First-principles data

1. MgCuP in P4/nmm, no. 129: MS2 unit cell volume (6 atoms) 88.19 Å³, volume per atom 14.70 Å³
2. Ta3Co5B2 in P4/mbm, no. 127: r²SCAN unit cell volume 230.2 Å³, number of formula units Z 2